Computed values

r2SCAN run on TiVW2(012) slab in #71 finished: work function = 3.75 eV
r2SCAN+rVV10 run on Sr3Y3MgSe8 in #166 finished: shortest Mg–Se distance = 2.82 Å, shortest Y–Se distance = 2.87 Å, shortest Sr–Se distance = 3.04 Å
r2SCAN run on Ag3In2Sn in Cmcm finished: average QTAIM charge of Ag = -0.30 e, average QTAIM charge of In = 0.35 e, average QTAIM charge of Sn = 0.20 e
r2SCAN run on Y4GaCBi in Cmcm finished: N(E_F) = 0.12 per eV per atom
r2SCAN run on Mg6MnN5 in #193 finished: calculated E_g (direct) = 1.75 eV
r2SCAN+rVV10 run on I4/mcm Pt3Ge(112) on P21/c La2Si2O7(011) (remark: this method failed a lab check: work of separation) finished: interfacial work of separation = 1.32 J/m²
r2SCAN run on NaNbO3 in Pmc21 finished: elastic shear modulus = 63 GPa, elastic modulus = 155 GPa
BEEF-vdW, with its ensemble's spread run on L21-Ni2TiAl finished: heat of formation = -0.62 eV per atom
r2SCAN+U run on CrP2O6 in C2/c finished: ΔE_hull = 50 meV atom⁻¹, ρ_calc = 3.03 g/cm³
r2SCAN run on Zr3AuAl3Si2 in #189 finished: ε″ (interband, 3 eV) = 18, ε″ (interband, 5 eV) = 12
r2SCAN+U run on Cs2NiF6 in #225 finished: calculated E_g (direct) = 3.06 eV
HISS+SOC run on C6H14N2Te10 in P-1, -2.4% uniaxial strain along [100], other dimensions held finished: calculated bandgap energy = 1.39 eV